crystal & symmetry & method & net magnetic moment [μB/formula unit] \\
\hline
LiSrCaZnPN4 & No. 4 & r2SCAN meta-GGA & 0.00 \\
Li3GaF6 (trilithium hexafluorogallate) & No. 146 & DFT (PBEsol) & 0.00 \\
LiLuGe2O6 & No. 163 & r2SCAN meta-GGA & 0.00 \\
hexagonal Fe3Sn & - & PBEsol+SOC & 6.99 \\
SrCu4Sn2 & No. 140 & DFT (PBEsol) & 0.00 \\
NaV3O6(SO4)2 & R32 & r2SCAN meta-GGA & 0.00 \\
Ag2Au & Immm & r2SCAN meta-GGA & 0.00 \\
Ag2InGaS4 & No. 121 & r2SCAN meta-GGA & 0.00 \\
Ba3PbBi4O12 & No. 1 & r2SCAN meta-GGA & 0.00 \\
Li2MgSiS4 & No. 62 & HSE06 hybrid DFT & 0.00 \\
BaAuZn2Ge & No. 107 & r2SCAN meta-GGA & 0.00 \\
Heusler Mn2VAl & Fm-3m & vdW-DF3-opt2 & 1.98 \\